| Crystal | Symmetry | Functional | Result |
|---|---|---|---|
| cesium copper tribromide | I4/mmm, tetragonal | LDA | unit cell volume (20 atoms) 530.1 Å³; volume per atom 26.50 Å³ |
| barium indium tantalate | P4/mmm, tetragonal | r2SCAN | unit cell volume (Z = 1) 144.2 Å³ |
| BaY₂Te₄ | Pnma, orthorhombic | r2SCAN+rVV10 | unit cell volume (Z = 4) 989.5 Å³ |
| Mo₃WO₁₂ | Cm, monoclinic | PBEsol | unit cell volume 447.1 Å³; number of formula units Z 2 |
| LiAlC | F-43m, cubic | PET-OMat-S+D3(BJ) (machine-learned potential) | unit cell volume 114.4 Å³; number of atoms in the cell 12 |
| CaGa2 | P6/mmm | PET-OMat-S (machine-learned potential) | unit cell volume (3 atoms) 66.83 Å³; volume per atom 22.28 Å³ |
| YSc4Mg15 | P4/mmm | r2SCAN | unit cell volume 468.0 Å³; number of atoms in the cell 20 |
| chalcopyrite CdSiAs2 | I-42d | WC | unit cell volume 381.8 Å³; number of formula units Z 4 |
| Sr2ZnHfS5 | Cmc21 | r2SCAN | unit cell volume (36 atoms) 820.8 Å³; volume per atom 22.80 Å³ |
| NbMnGe | P-62m, hexagonal | r2SCAN | unit cell volume 138.5 Å³; number of formula units Z 3; volume per atom 15.39 Å³ |
| Pt₂FeCo | Imm2, orthorhombic | SevenNet-0 (machine-learned potential) | unit cell volume (Z = 2) 108.4 Å³; volume per atom 13.55 Å³ |
| Sr₂MgAu₃As₄ | P-4m2, tetragonal | r2SCAN | unit cell volume (Z = 1) 223.6 Å³ |